First-principles data

ordered CdTe$_{0.2}$Se$_{0.8}$ (space group I$\bar{4}$m2) was studied in derived from the RPA on formation and cohesion (on r2SCAN's orbitals), where its heat released on formation per unit weight in the random phase approximation equals 0.652 kJ/g.